Simulation summary

Compound; Space group; Method; Result
rock-salt NaF; Fm-3m; DFT-PBEsol; unit cell volume (8 atoms) 99.41 Å³
Rb4Hf2B7N7F12; #143; DFT-r2SCAN; volume of the unit cell (32 atoms) 487.4 Å³